Computed values

crystal & space group & system & method & result \\
\hline
YLu$_{2}$F$_{3}$Br$_{6}$ & C2/m, no. 12 & +1% axial strain in the [001] direction & rVV10 & lowest zone-centre optic mode frequency (negative when imaginary) 39.61 cm-1 \\
Ge$_{x}$Hg$_{1-x}$Te (x = 0.733) & R3m, no. 160 & chemically disordered alloy & r2SCAN+rVV10 & mean first-shell distance R for Ge–Te pairs 3.00 Å; mean first-shell distance R for Hg–Te pairs 3.08 Å \\
FeRhPtGa & I$\bar{4}$m2, no. 119 & - & r2SCAN + SOC & orbital moment of Pt for a-axis magnetisation 0.048 μB \\
Cu3ZnMn4O12 & Im-3 & - & r2SCAN+U & magnetic moment at the Cu site -0.62 μB; magnetic moment at the Mn site 2.56 μB; magnetic moment at the O site -0.07 μB \\
Pd3B & Pnma & - & r2SCAN & mean imaginary part of the interband dielectric function from 800 to 2500 nm 44 \\
SrCuO$_{6}$I & P312, no. 149 & +0.75% axial strain in the [1$\bar{1}$00] direction & HISS & largest local spin magnetic moment μ$_{spin}$ 1.152 μB; strain energy 0.403 meV atom⁻¹; longitudinal stress in uniaxial tension (+) or compression (−) 1.279 GPa \\
YSc$_{2}$Cu$_{4}$Si$_{4}$ & Immm, no. 71 & - & r2SCAN & product of resistivity and electron mean free path along the least favourable axis 46.6 ×10⁻¹⁶ Ω m² \\
ordered Sc$_{0.25}$Ga$_{0.75}$N & Cm, no. 8 & - & r2SCAN & elastic constant C$_{11}$ 289 GPa; elastic constant C$_{12}$ 110 GPa; elastic constant C$_{13}$ 127 GPa; elastic constant C$_{22}$ 313 GPa; elastic constant C$_{23}$ 117 GPa; elastic constant C$_{33}$ 291 GPa \\
Mg$_{5}$InGa$_{6}$ & Immm, no. 71 & - & r2SCAN & elastic constant C$_{44}$ 13.6 GPa; elastic constant C$_{55}$ 23.0 GPa; elastic constant C$_{66}$ 17.0 GPa \\
monolayer PtS2 on PdTe2 & - & - & r2SCAN+rVV10 & unrelaxed work of adhesion 0.280 J/m2; vertical distance between the monolayer and the surface 3.272 Å; WF of the contact 4.794 eV; change in vacuum level upon adsorption of the 2D material 0.243 eV \\
Ba4N2ICl & R-3m & - & r2SCAN+rVV10 & conduction-band effective mass 0.59 mₑ \\
TmMgSn & I4/mmm, no. 139 & - & r2SCAN & unscreened Drude ħω_p 3.24 eV; lowest unscreened intraband plasma energy over electric-field directions 2.25 eV; lowest plasmon frequency 13.85 eV; total solar absorptance of an opaque surface 50 %; luminous transmittance of a 10 nm thick film 26 %; width of the hyperbolic frequency range 0.00 eV \\
NaCaSeCl & R3m, no. 160 & - & r2SCAN & heat of formation -2.10 eV atom⁻¹ \\
C9H4MnN2O4 & P21/c & (001) surface, ending in H (out of CH2) over N (out of NH), C, H (out of NH), C, N, CH (out of CH2) and C & r2SCAN+rVV10 & surface energy γ 0.47 J/m2 \\
Pnma SrY$_{2}$O$_{4}$(001) on Pm$\bar{3}$m KZnF$_{3}$(110) & - & - & r2SCAN+rVV10 & W$_{sep}$ 1.54 J/m2; d$_{min}$ (film–substrate) 1.94 Å; dipole-induced potential shift at the interface -1.07 eV \\
ZrNb$_{2}$Ru & Immm, no. 71 & - & r2SCAN & average Zr Bader charge 1.29 e; average Nb Bader charge 0.19 e; average Ru Bader charge -1.66 e \\